Formula  Symmetry  System  Functional  Remark  Result
WMo3  Cmcm  -  r2SCAN  -  resistivity times mean free path along worst axis 7.32 ×10⁻¹⁶ Ω m²
tungsten disilicide/silicon(111) interface, with interfacial Ir  -  -  r2SCAN  -  interface energy 1.20 J/m²
ThOs4P12  Im-3  -  r2SCAN  -  electron density of states mass 4.8 m_e; effective density of conduction states at 300 K 2.6e+20 per cm³; distance to the next conduction band 0.10 eV; hole mass 0.30 m_e; hole density of states mass 0.29 m_e; effective density of valence states at 300 K 3.9e+18 per cm³
orthorhombic TiNb2Al9  No. 69  -  optPBE-vdW  -  density of states within about 0.4 eV of the Fermi level 0.291 states/eV per atom
monoclinic Tl4VBr7  No. 12  -  HSE06  -  sizes of the largest moments within atomic spheres (V) 1.85 μB
orthorhombic SrMgSi  No. 62  interstitial magnesium (Mg_i)  HSE06  further charges may be stable  transition level above valence band (+2/+1) 0.32 eV; transition level below conduction band (+2/+1) 0.03 eV; transition level above valence band (+1/0) 0.35 eV; transition level below conduction band (+1/0) 0.00 eV
Cu14ZnAs  Amm2  -  r2SCAN  -  electrons per atom (filled shells, As 4p) 4.1; band centre from the Fermi level (filled shells, As 4p) -5.08 eV
orthorhombic Al6PSb5  No. 25  -  HSE06  -  calculated smallest direct gap 1.300 eV
tetragonal Sr4GaBi4  No. 137  -  r2SCAN+rVV10  -  quadrupole coupling size (Ga) 2.22 MHz; highest NQR line (Ga) 1.11 MHz; field gradient Vzz (Bi) 54.7 ×10²¹ V/m²; field gradient's asymmetry (Bi) 0.09; quadrupole coupling size (Bi) 558 MHz; highest NQR line (Bi) 92.9 MHz
cubic Pt2ZrIn  No. 225  -  r2SCAN, with independent particles  -  film's extinction coefficient k at 365 nm 2.34; film's refractive index n at 365 nm 3.29
Zn0.54Ga0.23In0.23O1.23 glass  -  -  r2SCAN+rVV10  a learned potential made the glass  harmonic heat capacity (100 K) 0.211 J/(g K); harmonic heat capacity (150 K) 0.299 J/(g K); harmonic heat capacity (200 K) 0.367 J/(g K); harmonic heat capacity (250 K) 0.415 J/(g K); harmonic heat capacity (300 K) 0.451 J/(g K); harmonic heat capacity (400 K) 0.494 J/(g K)
C2 Ni5Ge3(100) on F-43m GaN(100)  -  -  r2SCAN+rVV10  -  shortest distance across 1.90 Å; interface dipole -2.40 eV
In2Ga4AlP7  Imm2  +2% uniaxial strain along [100], other dimensions held  PBEsol  -  lowest optical phonon at the zone centre (negative if imaginary) 51.06 cm⁻¹
monoclinic AgVOF4  No. 14  -  r2SCAN  -  hole mass (along b) 4.4 m_e; hole mass (along a) 4.6 m_e
CsRbTcI6  P312  -  r2SCAN+rVV10  -  sizes of spin moments (with spin-orbit coupling, Tc) 2.32 μB
trigonal WMoSSe2Te  No. 156  (0001)-plane biaxial strain: -1%  r2SCAN+D3(BJ)  -  strain normal to the (0001) plane 0.433 %
DyPdSb  P63mc  -  r2SCAN+SOC  The undoped crystal's own electrons and holes change the coefficient by 10 μV/K or more up to 10²⁰ per cm³ at 300 K, up to 10²⁰ at 600 K and up to 10²⁰ at 900 K, and the second set's often at heavier doping and lower temperature too. Those values, of which some even have their sign reversed, hang on the overlap, and on giving electrons and holes the same relaxation time. In the DFT code and without spin-orbit coupling, HSE06 gives these bands no gap  undoped conductivity over relaxation time (300 K) 22 ×10¹⁸ per Ω m s; undoped conductivity over relaxation time (600 K) 26 ×10¹⁸ per Ω m s; undoped conductivity over relaxation time (900 K) 30 ×10¹⁸ per Ω m s
KCo2P2  I4/mmm  -  PBEsol  without LO-TO splitting  highest zone-center phonon frequency 404 cm-1
monoclinic Ni13Ga5  No. 12  -  r2SCAN  -  magnetisation 0.015 T; spin polarisation at Fermi level 3 %
trigonal MgTi2CN2(01-12)  No. 164  -  r2SCAN  -  work function 3.88 eV
orthorhombic LaSn4  No. 74  -  r2SCAN  -  nearest neighbours (Sn–Sn) 2.98 Å; nearest neighbours (La–Sn) 3.35 Å
monoclinic Sc2GaSn  No. 11  -  r2SCAN  -  electrons per atom (filled shells, Sn 5s) 1.3; band centre from the Fermi level (filled shells, Sn 5s) -7.72 eV; electrons per atom (filled shells, Sn 5p) 3.1; band centre from the Fermi level (filled shells, Sn 5p) -2.63 eV
Co3Ni  C2/m  -  r2SCAN  metallic, and in good metals electrons carry most of the heat  bulk over shear modulus 2.83; longitudinal sound speed 5.92 km/s; transverse sound speed 2.90 km/s; mean sound speed 3.26 km/s; Debye temperature 440 K; minimum lattice thermal conductivity 1.3 W/(m K)
cubic Nb6OsPt  No. 200  -  r2SCAN  -  calculated band gap with spin-orbit coupling 0.00 eV